Calculated properties

| compound | space group | case | method | remark | result |
|---|---|---|---|---|---|
| Hf4GaC2 | #63 | - | DFT-r2SCAN | - | Fermi-level DOS including spin-orbit effects 0.42 per eV per atom |
| Pd2AgZn5 | #139 | - | DFT-r2SCAN | - | average Bader volume per Pd atom 17.2 Å^3; average Bader volume per Ag atom 17.6 Å^3; average Bader volume per Zn atom 12.7 Å^3 |
| sulvanite-type Cu3NbTe4 | - | N substitutional on Te, defect formation energy minimized over growth conditions | r²SCAN+rVV10 with HSE06 band edges | - | formation energy at the VBM for charge state 0 2.95 eV; formation energy at the VBM for charge state -1 3.04 eV |
| trigonal tellurium | - | - | DFT-r2SCAN | - | Fröhlich-model mass m* of valence-band holes 0.14 m0; me* (Fröhlich model) 0.063 m0 |
| hexagonal C(0001)/tetragonal SnO2(100) interface | - | - | r²SCAN+rVV10 | this method failed a lab check: work of separation | separation work 0.338 J/m² |
| Rb2Na2BaF7 | #12 | - | DFT-r2SCAN | - | saturation magnetisation μ_0M_s 0.057 T |
| K2PdS2 | #36 | - | DFT-PBEsol | - | elastic Debye temperature θD 237.2 K |
| La3AgO6 | #10 | vacant La site, chemical potentials from equilibrium with the decomposition products, lattice site 2n (0.39, 0.5, 0.23) | r²SCAN with HSE06 band edges | further charges may be stable | formation energy ΔEf with the Fermi level at the center of the bandgap 3.71 eV |
| vanadium disulfate (V(SO4)2) | #12 | - | r²SCAN+U+rVV10 | - | number of electrons in occupied 3d states per V atom 2.9; barycentre of the filled part of the V 3d band referenced to the valence band edge Ev -2.55 eV; number of electrons in occupied 3p states per S atom 1.2; barycentre of the filled part of the S 3p band referenced to the valence band edge Ev -6.07 eV; number of electrons in occupied 2p states per O atom 4.8; barycentre of the filled part of the O 2p band referenced to the valence band edge Ev -2.90 eV |
| Nb2S3Te | - | sheet, -0.8% uniaxial strain along a shortest lattice vector | mBEEF | doubtful | workfunction 6.12 eV |
| Fe2Zn | #164 | - | DFT-r2SCAN | - | elastic shear modulus 63.0 GPa; elastic modulus 165 GPa; lateral contraction ratio ν 0.31; volumetric mass density 8.12 g/cc; bulk modulus of elasticity 145 GPa; Ranganathan–Ostoja-Starzewski anisotropy index 5.9 |
| BeZn3S4 | #121 | - | SG4 | - | stiffness matrix element C13 66.48 GPa; stiffness matrix element C33 115.3 GPa; stiffness matrix element C44 52.73 GPa; Poisson's ratio (Hill) 0.296; aggregate compressional wave velocity VP 5.893 km s⁻¹; aggregate shear-wave velocity VS 3.170 km s⁻¹ |
| a-ZrTaTiOx (Zr:Ta:Ti = 38:37:25) | - | - | r²SCAN+rVV10 | a learned potential made the glass | gravimetric density 6.110 g/cc; Young's modulus E 110.206 GPa; average cation coordination 6.031; mean bond length 2.035 Å; formation energy E_f -3.311 eV/atom |
| Zr2S | #164 | (11-20) facet, 7.0-Å-thick slab | DFT-r2SCAN | - | density of states within about 0.2 eV of the Fermi energy 0.911 states/eV per atom |
| Au5ZnBi | P4/mmm | - | DFT-r2SCAN | - | magnitude of CQ(Bi) 132 MHz; highest ν_NQR(Bi) 21.9 MHz |
| normal spinel dimagnesium titanate | #227 | vacant Mg site | DFT-HSE06 | - | E(−1/−2) - E_VBM 1.55 eV; E_CBM - E(−1/−2) 4.75 eV |